Computed values

Q: What does PBEsol give for hexagonal Mn₃N in No. 182?
A: The unit cell volume (8 atoms) is 75.26 Å³.

Q: What does PET-OMat-S (machine-learned potential) give for tetragonal CoFeCaP₂ in No. 119?
A: The unit cell volume (10 atoms) is 143.9 Å³.